crystal	space group	method	result
Ba2WP3	C2/m, No. 12	r2SCAN	conventional cell volume 644.4 Å³; number of formula units Z 4; volume per atom 26.85 Å³
MgCu2-type ScNi2	-	LDA	conventional cell volume (Z = 8) 304.8 Å³
CSi3	P3m1	LDA	conventional cell volume 57.56 Å³; number of atoms in the cell 4
Li2AgPd	Fm-3m, No. 225	PET-MAD-S 1.6 (machine-learned potential)	conventional cell volume (Z = 4) 224.1 Å³
Ta8Co2SiGe	P422, No. 89	HSE06	conventional cell volume 189.8 Å³; number of atoms in the cell 12; volume per atom 15.82 Å³
MnCo4Tl2In	Pmmm, No. 47	PBEsol	conventional cell volume (Z = 1) 114.1 Å³; volume per atom 14.27 Å³
HfTaSi	Ima2, No. 46	HSE06	conventional cell volume 206.2 Å³; number of atoms in the cell 12; volume per atom 17.19 Å³
TiP	P63/mmc, No. 194	PBEsol	conventional cell volume (Z = 4) 119.9 Å³
CsCl	Pm-3m, No. 221	PBE	conventional cell volume (2 atoms) 73.98 Å³; volume per atom 36.99 Å³
Ta2NbC3	Immm, No. 71	PBE	conventional cell volume 134.8 Å³; number of atoms in the cell 12; volume per atom 11.23 Å³
Sn4Te3Se	P2/c, No. 13	r2SCAN+rVV10	conventional cell volume 486.9 Å³; number of formula units Z 2; volume per atom 30.43 Å³
Be3CuO4	Amm2, No. 38	MACE-MPA-0 (machine-learned potential)	conventional cell volume (Z = 2) 135.0 Å³; volume per atom 8.437 Å³
Y2InAl	P4/mmm, No. 123	r2SCAN	conventional cell volume 100.0 Å³; number of formula units Z 1
Na3CmI6	C2, No. 5	r2SCAN+rVV10	conventional cell volume (20 atoms) 759.2 Å³; volume per atom 37.96 Å³
Tl2Cu2SnS4	Ibam, No. 72	HSEsol	conventional cell volume (Z = 4) 798.5 Å³
Co3ZnH	R3m, No. 160	PBEsol	conventional cell volume (hexagonal axes) 137.0 Å³; number of atoms in the cell 15; volume per atom 9.130 Å³